With PBEsol with the coupling to phonons, with spin-orbit coupling, we obtain for intermetallic LaRhSn in P-62m a linear specific heat coefficient including spin-orbit effects of 11.06 mJ/(mol K²). As measured, it has a Sommerfeld coefficient of 8.79 mJ/(mol K²) (ZrNiAl type, single crystal, fit over 2-15 K, specific heat).